{"formula": "orthorhombic lithium platinum silicide (LiPt₃Si₆)", "sg": "No. 71", "xc": "DFT (r2SCAN)", "magnetic moment [μB/formula unit]": 0.00}
{"formula": "rhombohedral copper nickel oxide (Cu₇NiO₈)", "sg": "No. 166", "xc": "DFT (r2SCAN)", "remark": "another spin order may be lower", "magnetic moment [μB/formula unit]": 1.26}
{"formula": "rhombohedral copper niobium oxide (CuNbO₃)", "sg": "No. 161", "xc": "DFT (r2SCAN)", "magnetic moment [μB/formula unit]": 0.00}
{"formula": "orthorhombic CoPt₃Ni₄ intermetallic", "sg": "No. 44", "xc": "hybrid DFT (HSE06)", "remark": "another spin order may be lower", "magnetic moment [μB/formula unit]": 6.91}
{"formula": "Rh4B3", "sg": "Pnma", "xc": "DFT (r2SCAN)", "magnetic moment [μB/formula unit]": 0.00}
{"formula": "tetragonal samarium silver sulfide (Sm₅AgS₈)", "sg": "No. 82", "xc": "DFT (r2SCAN)", "remark": "4f moments left out", "magnetic moment [μB/formula unit]": 0.00}
{"formula": "cubic manganese silver telluride (Mn₂AgTe₄)", "sg": "No. 227", "xc": "DFT-PBEsol", "magnetic moment [μB/formula unit]": 6.34}
{"formula": "tetragonal Ti₄NiBi₂ intermetallic", "sg": "No. 140", "xc": "DFT (r2SCAN)", "magnetic moment [μB/formula unit]": 0.00}
{"formula": "RbNaHg4", "sg": "P6/mmm", "xc": "r²SCAN+rVV10", "magnetic moment [μB/formula unit]": 0.00}
{"formula": "β-FeB", "xc": "DFT-PBEsol", "magnetic moment [μB/formula unit]": 1.11}
{"formula": "tetragonal NdSI", "sg": "No. 129", "xc": "r²SCAN+rVV10", "remark": "4f moments left out", "magnetic moment [μB/formula unit]": 0.00}
{"formula": "half-Heusler MnPtSn", "sg": "No. 216", "xc": "TM", "magnetic moment [μB/formula unit]": 3.71}
{"formula": "orthorhombic calcium lanthanum cobalt carbide (CaLa₃Co₃C₃)", "sg": "No. 44", "xc": "DFT (r2SCAN)", "magnetic moment [μB/formula unit]": 0.00}
{"formula": "orthorhombic titanium niobium vanadium sulfide (Ti₂NbVS₈)", "sg": "No. 47", "xc": "DFT (r2SCAN)", "remark": "another spin order may be lower", "magnetic moment [μB/formula unit]": 1.48}
{"formula": "tetragonal Ag₄TeO₅", "sg": "No. 87", "xc": "DFT (r2SCAN)", "magnetic moment [μB/formula unit]": 0.00}
{"formula": "rhombohedral thallium scandium protactinium telluride (Tl₄Sc₃PaTe₈)", "sg": "No. 166", "xc": "r²SCAN+rVV10", "magnetic moment [μB/formula unit]": 0.00}
{"formula": "Ti2PoO6", "sg": "P-31m", "xc": "DFT (r2SCAN)", "magnetic moment [μB/formula unit]": 0.00}
{"formula": "monoclinic TlOH", "sg": "No. 4", "xc": "rev-vdW-DF2", "magnetic moment [μB/formula unit]": 0.00}
{"formula": "Sr3Ga2P4", "sg": "C2/c", "xc": "hybrid DFT (HSE06)", "magnetic moment [μB/formula unit]": 0.00}
{"formula": "Y2TiSnO7", "sg": "Imma", "xc": "DFT (r2SCAN)", "magnetic moment [μB/formula unit]": 0.00}
{"formula": "beta2-Na₂ThF₆", "xc": "PBE0", "magnetic moment [μB/formula unit]": 0.00}
{"formula": "Co3F4", "sg": "Fd-3m", "xc": "r²SCAN+U", "remark": "the magnetic order is undecided", "magnetic moment [μB/formula unit]": 7.25}
{"formula": "rhombohedral potassium lanthanum oxide (KLaO₂)", "sg": "No. 166", "xc": "DFT (r2SCAN)", "magnetic moment [μB/formula unit]": 0.00}
{"formula": "tetragonal manganese tin carbide (Mn₆Sn₂C₃)", "sg": "No. 84", "xc": "DFT (r2SCAN)", "magnetic moment [μB/formula unit]": 15.20}